Calculated properties

Within DFT-r2SCAN, Lu2Ni2Zn15 in R-3m is found to have a magnetic moment of 0.00 μB/formula unit.
Within DFT-r2SCAN, V<sub>6</sub>AlSb in Pm-3 is found to have a magnetic moment of 1.75 μB/formula unit.
Within DFT (LDA), NiPt<sub>2</sub>Rh in P4/mmm is found to have a magnetic moment of 1.23 μB/formula unit.
Within DFT-r2SCAN, CoMnGaCrN<sub>4</sub> in P3m1 (remark: the magnetic order is undecided) is found to have a magnetic moment of 3.88 μB/formula unit.
Sc<sub>4</sub>PtAl in F-43m was studied in DFT-r2SCAN, where its magnetic moment equals 0.99 μB/formula unit.
Ni<sub>4</sub>SnSb<sub>12</sub> in Im-3 was studied in DFT-r2SCAN, where its magnetic moment equals 0.00 μB/formula unit.
TmLu3Al8 in R3m was studied in DFT-PBEsol (remark: 4f moments left out), where its magnetic moment equals 0.00 μB/formula unit.
Zr<sub>2</sub>Sn<sub>2</sub>SbTe in P4/nmm was studied in DFT-r2SCAN, where its magnetic moment equals 0.00 μB/formula unit.
Within DFT-r2SCAN, SrCa<sub>4</sub>Ir in C2/c is found to have a magnetic moment of 0.00 μB/formula unit.
La<sub>4</sub>Sb<sub>3</sub>Te in Pmmm was studied in r²SCAN+rVV10, where its magnetic moment equals 0.00 μB/formula unit.
PuTiF<sub>6</sub> in P-1 was studied in r²SCAN+U, where its magnetic moment equals 6.0 μB/formula unit.
GdNiPb in P-62m was studied in DFT-r2SCAN, where its magnetic moment equals 7.2 μB/formula unit.